Computed values

Within DFT (r2SCAN), AuRhY$_2$ [P4/mmm] is found to have a real part of the dielectric constant at a wavelength of 633 nm of -4.4 and an optical dielectric constant (imaginary part, 633 nm) of 8.4. Within DFT (r2SCAN), GaCuSrGe$_2$ [I$\bar{4}$m2] is found to have a real part of the dielectric constant at a wavelength of 633 nm of 8.6 and an optical dielectric constant (imaginary part, 633 nm) of 22. Within DFT (r2SCAN), PbAuLa [P6$_3$/mmc] is found to have a real part of the dielectric constant at a wavelength of 633 nm of -0.08 and an optical dielectric constant (imaginary part, 633 nm) of 18. MnNbSi [P$\bar{6}$2m] was studied in DFT (r2SCAN), where its real part of the dielectric constant at a wavelength of 633 nm equals 3.8 and its optical dielectric constant (imaginary part, 633 nm) equals 22. Within DFT (r2SCAN), Al$_2$Cu$_3$NiZr$_2$ [P3m1] is found to have a real part of the dielectric constant at a wavelength of 633 nm of 10 and an optical dielectric constant (imaginary part, 633 nm) of 18. PdLiH [P4/mmm] was studied in DFT (r2SCAN), where its real part of the dielectric constant at a wavelength of 633 nm equals 4.1 and its optical dielectric constant (imaginary part, 633 nm) equals 5.4. CrMoSi$_4$ [P4/mmm] was studied in DFT (r2SCAN), where its real part of the dielectric constant at a wavelength of 633 nm equals 23 and its optical dielectric constant (imaginary part, 633 nm) equals 8.9. Mo$_{12}$Ge$_3$Si [Pmmm] was studied in DFT (r2SCAN), where its real part of the dielectric constant at a wavelength of 633 nm equals 7.9 and its optical dielectric constant (imaginary part, 633 nm) equals 32. Within DFT (r2SCAN), Zn$_3$Cu$_4$Pt [Pmma] is found to have a real part of the dielectric constant at a wavelength of 633 nm of -16 and an optical dielectric constant (imaginary part, 633 nm) of 9.9. GaAu$_3$Ca$_2$ [Fmmm] was studied in DFT (r2SCAN), where its real part of the dielectric constant at a wavelength of 633 nm equals -13 and its optical dielectric constant (imaginary part, 633 nm) equals 11. ZrScN$_2$ [R$\bar{3}$m] was studied in DFT (r2SCAN), where its real part of the dielectric constant at a wavelength of 633 nm equals -4.4 and its optical dielectric constant (imaginary part, 633 nm) equals 1.1. Within DFT (r2SCAN), NiCr$_3$ [Pm$\bar{3}$n] is found to have a real part of the dielectric constant at a wavelength of 633 nm of 10 and an optical dielectric constant (imaginary part, 633 nm) of 29. AuNb$_6$Ti [Amm2] was studied in DFT (r2SCAN), where its real part of the dielectric constant at a wavelength of 633 nm equals -11 and its optical dielectric constant (imaginary part, 633 nm) equals 27. Within DFT (r2SCAN), Ir$_7$Y$_4$Ge$_6$ [Im$\bar{3}$m] is found to have a real part of the dielectric constant at a wavelength of 633 nm of 22 and an optical dielectric constant (imaginary part, 633 nm) of 16. Within DFT (r2SCAN), AgCu$_4$Pd$_4$ [P$\bar{1}$] is found to have a real part of the dielectric constant at a wavelength of 633 nm of -8.5 and an optical dielectric constant (imaginary part, 633 nm) of 18. Within DFT (r2SCAN), Cu$_4$Sc$_2$YSi$_4$ [Immm] is found to have a real part of the dielectric constant at a wavelength of 633 nm of 9.4 and an optical dielectric constant (imaginary part, 633 nm) of 21. AuGeSe3 [C2/m] was studied in r2SCAN+rVV10, where its real part of the dielectric constant at a wavelength of 633 nm equals 7.0 and its optical dielectric constant (imaginary part, 633 nm) equals 11. Zn$_2$Au$_2$Sr$_3$P$_4$ [P$\bar{3}$m1] was studied in DFT (r2SCAN), where its real part of the dielectric constant at a wavelength of 633 nm equals 15 and its optical dielectric constant (imaginary part, 633 nm) equals 3.9. YCa$_4$S$_5$ [I4/mmm] was studied in DFT (r2SCAN), where its real part of the dielectric constant at a wavelength of 633 nm equals 2.4 and its optical dielectric constant (imaginary part, 633 nm) equals 0.42. Ru$_3$Zr$_2$Sc [P4/mmm] was studied in DFT (r2SCAN), where its real part of the dielectric constant at a wavelength of 633 nm equals 1.9 and its optical dielectric constant (imaginary part, 633 nm) equals 23. Within DFT (r2SCAN), RuFeV [P$\bar{3}$m1] is found to have a real part of the dielectric constant at a wavelength of 633 nm of 10 and an optical dielectric constant (imaginary part, 633 nm) of 32. Nb$_3$CaSr$_4$O$_{12}$ [Im$\bar{3}$m] was studied in DFT (r2SCAN), where its real part of the dielectric constant at a wavelength of 633 nm equals 3.2 and its optical dielectric constant (imaginary part, 633 nm) equals 0.23. Within r2SCAN+rVV10, La$_3$PS$_2$ [P$\bar{3}$m1] is found to have a real part of the dielectric constant at a wavelength of 633 nm of 1.8 and an optical dielectric constant (imaginary part, 633 nm) of 1.4. LaY3Al8 [R3m] was studied in DFT (r2SCAN), where its real part of the dielectric constant at a wavelength of 633 nm equals -2.1 and its optical dielectric constant (imaginary part, 633 nm) equals 32. Within DFT (r2SCAN), Cu$_6$Ni$_6$Ca [Immm] is found to have a real part of the dielectric constant at a wavelength of 633 nm of -6.3 and an optical dielectric constant (imaginary part, 633 nm) of 18. Within DFT (r2SCAN), GaInAu$_2$Sr [I$\bar{4}$m2] is found to have a real part of the dielectric constant at a wavelength of 633 nm of -14 and an optical dielectric constant (imaginary part, 633 nm) of 17. Within DFT (r2SCAN), PdNiSi$_2$ [P2$_1$/m] is found to have a real part of the dielectric constant at a wavelength of 633 nm of 5.6 and an optical dielectric constant (imaginary part, 633 nm) of 18. Within DFT (r2SCAN), Zr2CrNi9 [P4/mmm] is found to have a real part of the dielectric constant at a wavelength of 633 nm of 3.5 and an optical dielectric constant (imaginary part, 633 nm) of 40. Within r2SCAN+rVV10, SrAgSb2 [Pnma] is found to have a real part of the dielectric constant at a wavelength of 633 nm of 3.0 and an optical dielectric constant (imaginary part, 633 nm) of 11. Y$_5$Se$_2$S$_5$ [C2/m] was studied in DFT (r2SCAN), where its real part of the dielectric constant at a wavelength of 633 nm equals 4.7 and its optical dielectric constant (imaginary part, 633 nm) equals 1.0. Within DFT (r2SCAN), Mo$_5$W$_2$V$_5$ [C2/m] is found to have a real part of the dielectric constant at a wavelength of 633 nm of -2.1 and an optical dielectric constant (imaginary part, 633 nm) of 28. Within DFT (r2SCAN), La2IrSn [P21/m] is found to have a real part of the dielectric constant at a wavelength of 633 nm of 0.59 and an optical dielectric constant (imaginary part, 633 nm) of 11.